Computed values

| compound | symmetry | theory | unit cell volume (Z = 2) [Å³] |
|---|---|---|---|
| double perovskite La2CuIrO6 | P-1 | r2SCAN | 251.4 |